DFT results

monoclinic Ag<sub>5</sub>Al<sub>2</sub>F<sub>12</sub> (C2/m) was studied in hybrid DFT (HSE06), where its largest unsigned sphere-projected magnetic moment among silver sites equals 0.57 μB.
Within DFT (r2SCAN), cubic Ti<sub>3</sub>NiAl<sub>2</sub>O (Fd-3m) is found to have a K<sub>0</sub> of 170 GPa.
Within DFT (r2SCAN), tetragonal K<sub>3</sub>RuO<sub>4</sub>F (I4/mcm) is found to have an E(VB) − E(VB−1) in the spin channel of the valence-band maximum of 0.08 eV.
Within r²SCAN with HSE06 band edges, a Bi-on-In antisite in perovskite BiInO<sub>3</sub> (Pna2<sub>1</sub>) (remark: further charges may be stable) is found to have a transition level (2+/0) above E<sub>v</sub> of 1.34 eV and a transition level (2+/0) below E<sub>c</sub> of 2.83 eV.